Simulation summary

We ran r2SCAN meta-GGA on Cu6Te2Se [P-3m1] and found that its magnetic moment is 0.00 μB/atom.